Calculated properties

When Zr8C2SO (No. 12) is calculated with SevenNet-l3i5 (machine-learned potential), the unit cell volume (24 atoms) is 428.3 Å³.
We ran DFT (r2SCAN) on LiCoAs (No. 189) and found that its unit cell volume (9 atoms) is 119.1 Å³.
We ran r2SCAN+D4 on ZrBr2 (P63/mmc) and found that its unit cell volume (6 atoms) is 152.3 Å³.
We ran r2SCANh on La24In7AlO48 (No. 8) and found that its unit cell volume (160 atoms) is 2605 Å³ and its volume per atom is 16.28 Å³.
When KPbF2Br (No. 63) is calculated with PET-MAD-S 1.6 (machine-learned potential), the unit cell volume (20 atoms) is 457.0 Å³.
We ran hybrid DFT (HSE06) on AgZnCdGaTe4 (No. 6) and found that its unit cell volume is 253.9 Å³ and its number of atoms in the cell is 8.
We ran DFT (r2SCAN) on MgZr7O15 (No. 2) and found that its unit cell volume is 534.1 Å³ and its number of formula units Z is 2.
We ran optB88-vdW on Hf3Te2Se (No. 155) and found that its unit cell volume (hexagonal axes) is 408.0 Å³ and its number of atoms in the cell is 18.
When Li6TaBiO8 (No. 42) is calculated with DFT (r2SCAN), the unit cell volume is 1249 Å³ and the number of atoms in the cell is 128.
When W2GeSi3 (No. 38) is calculated with DFT-PBEsol, the unit cell volume is 164.7 Å³ and the number of formula units Z is 2.
We ran DFT (r2SCAN) on Sn2Cd2ZnTe5 (No. 160) and found that its unit cell volume (hexagonal axes) is 1130 Å³ and its number of formula units Z is 3.
When In2GeTe (I-42d) is calculated with r2SCAN+rVV10, the unit cell volume is 515.4 Å³ and the number of atoms in the cell is 16.
We ran TM on Sc4C (Cmce) and found that its unit cell volume (Z = 4) is 404.5 Å³ and its volume per atom is 20.23 Å³.
When Nb5Mo4 (No. 164) is calculated with DFT (r2SCAN), the unit cell volume is 151.2 Å³ and the number of formula units Z is 1.
When aluminum antimonide (No. 63) is calculated with DFT-PBEsol, the unit cell volume (Z = 12) is 540.9 Å³.
When WC-type ruthenium monoboride is calculated with hybrid DFT (HSE06), the unit cell volume is 19.72 Å³ and the number of atoms in the cell is 2.
We ran DFT-PBEsol on V2Mo3H (I-4m2) and found that its unit cell volume (12 atoms) is 148.4 Å³.
When RbIn3O5 (No. 62) is calculated with hybrid DFT (HSE06), the unit cell volume is 548.6 Å³, the number of atoms in the cell is 36 and the volume per atom is 15.24 Å³.
When stannite copper cadmium tin selenide (No. 121) is calculated with CHGNet 0.3.0+D3(BJ) (machine-learned potential), the unit cell volume (Z = 2) is 389.2 Å³.
When MgInP2C2 (No. 25) is calculated with DFT (LDA), the unit cell volume is 99.72 Å³ and the number of formula units Z is 1.
When ordered Ba0.75Ca0.25Te (No. 123) is calculated with hybrid DFT (HSE06), the unit cell volume is 329.1 Å³ and the number of atoms in the cell is 8.
We ran DFT (r2SCAN) on AgGeSiP3 (No. 8) and found that its unit cell volume is 241.3 Å³ and its number of formula units Z is 2.
We ran MACE-MPA-0 (machine-learned potential) on zinc blende aluminium phosphide and found that its unit cell volume is 165.4 Å³ and its number of atoms in the cell is 8.
We ran DFT (r2SCAN) on Mg2Y3Sn (P-3m1) and found that its unit cell volume (6 atoms) is 160.5 Å³.